First-principles data

Calculations on BaSrZnSi (R3m) with vdW-DF3-opt2 yield an electronic density of states near the Fermi level (within about 0.2 eV) of 0.532 states/eV per atom and an average band velocity magnitude at E$_F$ of 2.645 10⁵ m/s.
Calculations on AlTi$_2$O$_4$ (Fd$\bar{3}$m) with r2SCAN+U yield a volume per atom of 11 Å3/atom.